{"compound": "SnWO4", "space_group": "Pnma", "method": "derived from HSE06, and from the study of self-trapping (r2SCAN, with the carrier's self-interaction removed), with any spin-orbit correction", "theoretical band gap, with any spin-orbit shift, less the depth of the self-trapped electron's level [eV]": 1.62}